Calculated properties

| formula | space group | functional | energy of formation [eV per atom] | experimental value |
|---|---|---|---|---|
| Ag2AlSn3Ge3 | No. 51 | DFT-r2SCAN | 0.04 | - |
| Sc4Zr3Ta4C8 | No. 12 | DFT-r2SCAN | -0.71 | - |
| K2RuBr2F4 | No. 12 | DFT-r2SCAN | -2.08 | - |
| La3RuZn2 | No. 123 | TPSS | -0.19 | - |
| SrAl2O4 | No. 4 | DFT-PBE | -3.04 | formation enthalpy = -2338.9 kJ/mol (298 K) |
| NaV4O9 | Pc | r²SCAN+U | -2.40 | - |
| BeZnSi2As4 | No. 82 | DFT-r2SCAN | -0.28 | - |
| Y6ScAl2 | No. 12 | DFT-r2SCAN | -0.17 | - |